DFT results

When the Ni-Zn compound NiZn3 (space group P4/mmm) is calculated with r²SCAN, the ρλ figure of merit for basal-plane transport is 8.480 10⁻¹⁶ Ω m² and the c-axis resistivity–mean free path product is 8.273 10⁻¹⁶ Ω m².
We ran PBEsol on B2 ScRu (space group Pm-3m) (+1% biaxial strain in the (001) plane) and found that its ρλ figure of merit for basal-plane transport is 6.495 10⁻¹⁶ Ω m², its c-axis resistivity–mean free path product is 6.222 10⁻¹⁶ Ω m², its E(ε) − E(0) is 2.643 meV per atom and its average in-plane stress (σ_xx + σ_yy)/2 (tensile > 0) is 2.692 GPa.